First-principles data

## TaMn₂Ga [P4/mmm], Ti substituting for Ta, on 1 of 8 sublattice sites
MACE-MPA-0 (machine-learned potential) results
remark: doubtful: it relaxed to a cell whose proportions differ from the given one's by over 8%
energy of substitution: -0.26 eV